Computed values

At the PET-OMAD-S (machine-learned potential) level, V8Pd (space group I4/mmm) (at 4.5 GPa) shows a lowest optical phonon at the zone centre (negative if imaginary) of 131.3 cm⁻¹.

According to DFT (r2SCAN), Ti₃ZnLi₂O₈ (space group P2₁3, no. 198) has a lowest optical phonon at the zone centre (negative if imaginary) of 96.35 cm⁻¹, a mean electronic relative permittivity of 4.590, a long-wavelength refractive index (mean over directions) of 2.143 and a birefringence (extraordinary less ordinary index) of 0.000.

According to DFT-PBEsol, Sc2Ru3Ir (space group R-3m) has a lowest optical phonon at the zone centre (negative if imaginary) of 71.27 cm⁻¹.

At the MACE-MPA-0 (machine-learned potential) level, AuMgO₂ (space group C2/m, no. 12) shows a lowest optical phonon at the zone centre (negative if imaginary) of -115.3 cm⁻¹.

At the HISS level, Pb₂SiO₄ (space group I4/mmm, no. 139) shows a lowest optical phonon at the zone centre (negative if imaginary) of -108.8 cm⁻¹.

At the PET-OMat-S (machine-learned potential) level, GdLa₆Se₈ (space group Fm3̄m, no. 225) shows a lowest optical phonon at the zone centre (negative if imaginary) of 61.15 cm⁻¹.

At the DFT (r2SCAN) level, NiCr (space group P4/mmm, no. 123) shows a lowest optical phonon at the zone centre (negative if imaginary) of 201.0 cm⁻¹.

According to DFT (r2SCAN), RbHS (space group Cmcm) (-1% biaxial strain in the (001) plane) has a lowest optical phonon at the zone centre (negative if imaginary) of 49.25 cm⁻¹, a mean electronic relative permittivity of 2.722 and a long-wavelength refractive index (mean over directions) of 1.650.

According to hybrid DFT (HSE06), Al₂Ga₂As₃Sb (space group Cmm2, no. 35) (uniaxial [010] strain of +1%) has a lowest optical phonon at the zone centre (negative if imaginary) of 73.37 cm⁻¹.

According to DFT-PBEsol, Sr₂LiNSe (space group P4/mmm, no. 123) has a lowest optical phonon at the zone centre (negative if imaginary) of 51.12 cm⁻¹.

According to SevenNet-0 (machine-learned potential), Hf₂YN₃ (space group P3̄m1, no. 164) (uniaxial [0001] strain of -1%) has a lowest optical phonon at the zone centre (negative if imaginary) of 81.38 cm⁻¹.

According to DFT-PBEsol, Zn₂Ca₃P₄ (space group C2/m, no. 12) has a lowest optical phonon at the zone centre (negative if imaginary) of 102.8 cm⁻¹.

According to SevenNet-0 (machine-learned potential), Gadox (Gd₂O₂S) has a lowest optical phonon at the zone centre (negative if imaginary) of 93.19 cm⁻¹.

According to PET-OMat-S (machine-learned potential), SnCu₄Sb₁₀ (space group R3m, no. 160) has a lowest optical phonon at the zone centre (negative if imaginary) of 25.71 cm⁻¹.

At the hybrid DFT (HSE06) level, CuHg₃ (space group I4/mmm, no. 139) shows a lowest optical phonon at the zone centre (negative if imaginary) of 25.20 cm⁻¹.

According to DFT-PBEsol, HgZnS₂ (space group Pmn2₁, no. 31) (biaxially strained by -0.75% in the (001) plane) has a lowest optical phonon at the zone centre (negative if imaginary) of 12.78 cm⁻¹.

According to PET-OMAD-S (machine-learned potential), LaMo2Ge2C (space group P4/mmm) has a lowest optical phonon at the zone centre (negative if imaginary) of 56.65 cm⁻¹.

At the MACE-MPA-0 (machine-learned potential) level, KSrSb (space group P63/mmc) shows a lowest optical phonon at the zone centre (negative if imaginary) of 59.79 cm⁻¹.

At the hybrid DFT (HSE06) level, YLa₃O (space group Pm3̄m, no. 221) (0.5 GPa) shows a lowest optical phonon at the zone centre (negative if imaginary) of 94.96 cm⁻¹.

According to SevenNet-l3i5 (machine-learned potential), Ba₂Sb₂O₇ (space group Imma, no. 74) has a lowest optical phonon at the zone centre (negative if imaginary) of 37.13 cm⁻¹.

At the DFT (r2SCAN) level, Lu₂MgSiO₆ (space group R3̄, no. 148) shows a lowest optical phonon at the zone centre (negative if imaginary) of 89.49 cm⁻¹.

At the DFT-PBEsol level, wurtz-kesterite ZnCu₂SiS₄ shows a lowest optical phonon at the zone centre (negative if imaginary) of 67.74 cm⁻¹.

At the DFT-PBEsol level, CdCu₂SiSeTe₃ (space group Cm, no. 8) (uniaxial [100] strain of -3%) shows a lowest optical phonon at the zone centre (negative if imaginary) of 41.29 cm⁻¹.

According to MACE-MPA-0 (machine-learned potential), MnHf₃O (space group Pm3̄m, no. 221) has a lowest optical phonon at the zone centre (negative if imaginary) of 79.02 cm⁻¹.

At the hybrid DFT (HSE06) level, AlCuPdRh (space group F4̄3m, no. 216) (6 GPa) shows a lowest optical phonon at the zone centre (negative if imaginary) of 192.8 cm⁻¹.

According to PET-OMat-S (machine-learned potential), Nb₂VCN₂ (space group Amm2, no. 38) has a lowest optical phonon at the zone centre (negative if imaginary) of 231.3 cm⁻¹.

At the MACE-MPA-0 (machine-learned potential) level, BiInO₂ (space group R3̄m, no. 166) shows a lowest optical phonon at the zone centre (negative if imaginary) of 62.39 cm⁻¹.

At the DFT (r2SCAN) level, B₅Bi₂As₂Sb (space group R3m, no. 160) (biaxially strained by +2% in the (0001) plane) shows a lowest optical phonon at the zone centre (negative if imaginary) of 51.53 cm⁻¹.

At the rVV10 level, KSnHI2 (space group P21/m) shows a lowest optical phonon at the zone centre (negative if imaginary) of 19.90 cm⁻¹.

At the hybrid DFT (HSE06) level, ZrSc₂N₃ (space group Immm, no. 71) shows a lowest optical phonon at the zone centre (negative if imaginary) of 217.5 cm⁻¹.

According to hybrid DFT (HSE06), Co5Ni (space group P4/mmm) (remark: doubtful: the run may have ended in a false, metastable or unconverged electronic or spin state) has a lowest optical phonon at the zone centre (negative if imaginary) of 98.16 cm⁻¹.

At the DFT (r2SCAN) level, Cu2InGaS4 (space group I-4) (+0.75% uniaxial strain along [110]) shows a lowest optical phonon at the zone centre (negative if imaginary) of 75.29 cm⁻¹.